| crystal | space group | system | theory | vacuum work function [eV] |
|---|---|---|---|---|
| C15 lanthanum dialuminide (110) surface | - | LaAl-terminated, with Al beneath | r²SCAN | 3.0 |
| N2Rb (10-1) surface | Immm, #71 | - | r²SCAN | 1.3 |